## BaPtSi$_2$ [Pmmn, orthorhombic]
r²SCAN results
energy above the hull (EAH): 22 meV atom⁻¹
atomisation energy per atom: 5.06 eV atom⁻¹
Fermi-level density of states: 0.36 per eV per atom
γ$_{band}$: 3.44 mJ/(mol K²)
volumetric mass density: 7.15 g cm⁻³
formation energy E$_f$ calculated with spin–orbit coupling (SOC): -0.792 eV atom⁻¹

## Ti$_3$SnN$_2$ [P6$_3$/mmc, hexagonal]
r²SCAN results
energy above the hull (EAH): 33 meV atom⁻¹
atomisation energy per atom: 5.88 eV atom⁻¹
Fermi-level density of states: 0.60 per eV per atom
γ$_{band}$: 8.52 mJ/(mol K²)
volumetric mass density: 6.37 g cm⁻³
formation energy E$_f$ calculated with spin–orbit coupling (SOC): -1.402 eV atom⁻¹

## ScMg2 [I4/mmm]
r²SCAN results
energy above the hull (EAH): 6 meV atom⁻¹
atomisation energy per atom: 2.51 eV atom⁻¹
Fermi-level density of states: 0.72 per eV per atom
γ$_{band}$: 5.10 mJ/(mol K²)
volumetric mass density: 2.25 g cm⁻³

## Ti$_3$Ga$_2$Al [Cmmm, orthorhombic]
r²SCAN results
energy above the hull (EAH): 6 meV atom⁻¹
atomisation energy per atom: 4.39 eV atom⁻¹
Fermi-level density of states: 0.65 per eV per atom
γ$_{band}$: 9.12 mJ/(mol K²)
volumetric mass density: 5.49 g cm⁻³

## Sr$_2$PtZn$_3$Sn$_4$ [P-4m2, tetragonal]
r²SCAN results
energy above the hull (EAH): 59 meV atom⁻¹
atomisation energy per atom: 3.15 eV atom⁻¹
Fermi-level density of states: 0.34 per eV per atom
γ$_{band}$: 7.9 mJ/(mol K²)
volumetric mass density: 7.20 g cm⁻³
formation energy E$_f$ calculated with spin–orbit coupling (SOC): -0.471 eV atom⁻¹

## FeRh2Pt9 [P4/mmm]
r²SCAN results
energy above the hull (EAH): 20 meV atom⁻¹
atomisation energy per atom: 5.67 eV atom⁻¹
Fermi-level density of states: 1.25 per eV per atom
γ$_{band}$: 35.3 mJ/(mol K²)
volumetric mass density: 18.82 g cm⁻³
formation energy E$_f$ calculated with spin–orbit coupling (SOC): -0.108 eV atom⁻¹

## Tl2EuP2S7 [P-1]
r2SCAN+rVV10 results
energy above the hull (EAH): 1 meV atom⁻¹
atomisation energy per atom: 3.78 eV atom⁻¹
Fermi-level density of states: 0.35 per eV per atom
γ$_{band}$: 10.0 mJ/(mol K²)
volumetric mass density: 4.73 g cm⁻³
formation energy E$_f$ calculated with spin–orbit coupling (SOC): -0.779 eV atom⁻¹

## Rb$_2$MgUTe$_4$ [P2/m, monoclinic]
r2SCAN+rVV10 results
energy above the hull (EAH): 27 meV atom⁻¹
atomisation energy per atom: 3.59 eV atom⁻¹
Fermi-level density of states: 0.28 per eV per atom
γ$_{band}$: 5.28 mJ/(mol K²)
volumetric mass density: 5.43 g cm⁻³
formation energy E$_f$ calculated with spin–orbit coupling (SOC): -1.150 eV atom⁻¹

## CoCuSn6 [R-3]
r²SCAN results
energy above the hull (EAH): 196 meV atom⁻¹
atomisation energy per atom: 3.33 eV atom⁻¹
Fermi-level density of states: 0.53 per eV per atom
γ$_{band}$: 10.08 mJ/(mol K²)
volumetric mass density: 7.51 g cm⁻³
formation energy E$_f$ calculated with spin–orbit coupling (SOC): 0.199 eV atom⁻¹

## La2RhIr3Ga4 [P-4m2]
r²SCAN results
energy above the hull (EAH): 0.0 meV atom⁻¹
atomisation energy per atom: 5.45 eV atom⁻¹
Fermi-level density of states: 0.41 per eV per atom
γ$_{band}$: 9.7 mJ/(mol K²)
volumetric mass density: 10.86 g cm⁻³
formation energy E$_f$ calculated with spin–orbit coupling (SOC): -0.835 eV atom⁻¹

## Ti$_4$WGa$_3$ [I4/mmm, tetragonal]
r²SCAN results
energy above the hull (EAH): 44 meV atom⁻¹
atomisation energy per atom: 4.81 eV atom⁻¹
Fermi-level density of states: 0.59 per eV per atom
γ$_{band}$: 11.12 mJ/(mol K²)
volumetric mass density: 7.79 g cm⁻³
formation energy E$_f$ calculated with spin–orbit coupling (SOC): -0.403 eV atom⁻¹

## Sc4RhAl12 [Im-3m]
r²SCAN results
energy above the hull (EAH): 44 meV atom⁻¹
atomisation energy per atom: 4.35 eV atom⁻¹
Fermi-level density of states: 0.31 per eV per atom
γ$_{band}$: 12.6 mJ/(mol K²)
volumetric mass density: 3.45 g cm⁻³